r²SCAN+SOC run on orthorhombic Pd3Co (space group Imm2) finished: orbital moments (spins along c, Co) = 0.084 μB, orbital moments (spins along b, Co) = 0.092 μB